Ba$_2$NpVS$_6$ (C2/m, no. 12)
functional: DFT (r2SCAN)
Fermi-level density of states g(E$_F$) in the presence of SOC: 0.19 per eV per atom

ThPaO$_4$ (R$\bar{3}$m, no. 166)
functional: DFT (r2SCAN)
Fermi-level density of states g(E$_F$) in the presence of SOC: 0.36 per eV per atom

YNb$_2$Ir$_2$ (I4/mmm, no. 139)
functional: DFT (r2SCAN)
Fermi-level density of states g(E$_F$) in the presence of SOC: 0.65 per eV per atom
binding energy per atom relative to free atoms (SOC included): 6.56 eV per atom

Tl$_3$AgMn$_2$Cl$_9$ (P$\bar{3}$m1, no. 164)
functional: r²SCAN+U+rVV10
Fermi-level density of states g(E$_F$) in the presence of SOC: 0.13 per eV per atom